Task: estimate the r2SCAN meta-GGA result for BeTa [Cmcm].
Answer: r.m.s. velocity on the Fermi surface 4.75 10⁵ m/s, plasma energy along the a direction 4.81 eV, intraband plasma frequency for b-axis polarisation 4.67 eV and plasma frequency for light polarized along c 6.18 eV